Simulation summary

Ir1 Ti1 Zn1 (space group #164) by r²SCAN -> states at the Fermi level 0.23 per eV per atom
HfCoB3 (space group Cmcm) by r²SCAN -> states at the Fermi level 0.14 per eV per atom
Ca2 Mg4 Zn1 (space group #166) by r²SCAN -> states at the Fermi level 0.47 per eV per atom
Au2 Ba6 Ni1 Pt1 (space group #146) by r²SCAN -> states at the Fermi level 0.46 per eV per atom